Calculated properties

Within PBEsol, silver (Ag) (Fm-3m) is found to have an average linear CTE at 300 K of 16.82 10⁻⁶/K, a Grüneisen constant γ at 300 K of 2.453, a heat capacity Cp at 300 K of 25.34 J/(mol K) and a standard entropy at 298.15 K of 41.42 J/(mol K). In the lab, it shows a linear thermal expansion coefficient of 19.5 10⁻⁶/K (273 to 373 K, mean, from total elongation 0-100 °C), a Grüneisen parameter of 2.4 (300 K, nominal value), a heat capacity of 24.8 J/(mol K) (normal conditions) and a standard entropy of 42.55 J/(mol K) (native silver, 298 K).
rock-salt zirconium carbide (ZrC) (at a pressure of 1.5 GPa) was studied in PBEsol, where its average linear CTE at 300 K equals 5.204 10⁻⁶/K, its Grüneisen constant γ at 300 K equals 1.542, its heat capacity Cp at 300 K equals 37.74 J/(mol K) and its standard entropy at 298.15 K equals 32.68 J/(mol K). In experiments on ZrC (B1 (NaCl), Fm-3m) at ambient pressure, the linear thermal expansion coefficient is 6.7 10⁻⁶/K (MC_x). In experiments on ZrC (Fm-3m) at ambient pressure, the heat capacity is 9.13 cal/(mol K) (298.15 K) and the standard entropy is 7.96 cal/(mol K) (single crystal, 298.15 K).
BaBiTeS2 (Pm) was studied in a learned potential, harmonic, at constant volume, on a structure that the potential relaxed and DFT didn't, where its harmonic phonon heat capacity at 298 K calculated with a machine-learned potential equals 119.0 J/(mol K).
KAlSiO4 (R-3m) was studied in r²SCAN+rVV10, harmonic, at constant volume, where its Cv (r2SCAN, harmonic, T = 298 K) equals 117.6 J/(mol K). Experiment gives KAlSiO4 (kaliophillite) a heat capacity of 119.7 J/(mol K) (298.15 K).